{"compound": "Ga4Rh5Zr", "space_group": "P4/mmm", "method": "DFT (r2SCAN)", "minimum rhodium–gallium bond distance d_min [Å]": 2.56, "minimum zirconium–rhodium bond distance d_min [Å]": 2.88}